## monoclinic GaMg in C2/m, monoclinic
r2SCAN results
⟨V_Bader⟩(Mg): 7.0 Å3
⟨V_Bader⟩(Ga): 30.6 Å3

## hexagonal Ni3MgCaB in P6/mmm, hexagonal
r2SCAN results
⟨V_Bader⟩(Ca): 13.4 Å3
⟨V_Bader⟩(Mg): 6.5 Å3
⟨V_Bader⟩(Ni): 18.2 Å3
⟨V_Bader⟩(B): 8.1 Å3